GFN1-xTB (tight binding) predicts that Al7InN2P6 (No. 25) (+2.4% uniaxial strain along [010]) has a total energy per atom referenced to zero strain of 2.967 meV atom⁻¹ and a longitudinal stress in uniaxial tension (+) or compression (−) of 1.911 GPa. SevenNet-l3i5 (machine-learned potential) gives full-Heusler AlFe2Nb (-2% biaxial strain in the (110) plane) a total energy per atom referenced to zero strain of 11.41 meV atom⁻¹ and an average in-plane stress (tensile positive) of -7.347 GPa. r²SCAN+D4 predicts that Cu2LaLuO2Se2 (No. 99) (-2% biaxial strain in the (100) plane) has a total energy per atom referenced to zero strain of 7.588 meV atom⁻¹ and an average in-plane stress (tensile positive) of -3.727 GPa. vdW-DF3-opt2 predicts that wurtzite AsIn (No. 186) (+2% uniaxial strain along [11-20]) has a total energy per atom referenced to zero strain of 2.108 meV atom⁻¹ and a longitudinal stress in uniaxial tension (+) or compression (−) of 1.243 GPa. SevenNet-0+D3(BJ) (machine-learned potential) predicts that LiNO3 (No. 167) (+1% uniaxial strain along [1-100]) has a total energy per atom referenced to zero strain of 0.267 meV atom⁻¹ and a longitudinal stress in uniaxial tension (+) or compression (−) of 0.886 GPa. PET-OMat-S (machine-learned potential) gives NbTaMo4 (Cmmm) (+1.5% shear strain between [100] and [001]) a total energy per atom referenced to zero strain of 1.392 meV atom⁻¹ and a shear stress τ of 1.802 GPa. PBEsol+D3 gives ordered Mg0.4Zn0.6S (No. 160) (+1.12% shear strain between [1-100] and [11-20]) a total energy per atom referenced to zero strain of 0.207 meV atom⁻¹ and a shear stress τ of 0.290 GPa. GGA-PBEsol gives sphalerite SeZn (+2.4% shear strain between [110] and [001]) a total energy per atom referenced to zero strain of 1.595 meV atom⁻¹ and a shear stress τ of 0.954 GPa. rev-vdW-DF2 gives Bi3SbSeTe5 (Pm) (+0.5% biaxial strain in the (001) plane) a total energy per atom referenced to zero strain of 0.314 meV atom⁻¹ and an average in-plane stress (tensile positive) of 0.313 GPa. MACE-MPA-0 (machine-learned potential) gives Ba3S6Ti2 (No. 139) (-1% biaxial strain in the (001) plane) a total energy per atom referenced to zero strain of 1.673 meV atom⁻¹ and an average in-plane stress (tensile positive) of -1.050 GPa. CHGNet 0.3.0 (machine-learned potential) predicts that AsCoS (No. 31) (+1.2% shear strain between [010] and [001]) has a total energy per atom referenced to zero strain of 0.257 meV atom⁻¹ and a shear stress τ of 0.441 GPa. DFT-LDA gives Pt2S8Se2Sn3 (No. 156) (-1.5% uniaxial strain along [11-20]) (remark: doubtful: it relaxed to a cell whose proportions differ from the given one's by over 8%) a total energy per atom referenced to zero strain of 1.771 meV atom⁻¹ and a longitudinal stress in uniaxial tension (+) or compression (−) of -1.900 GPa.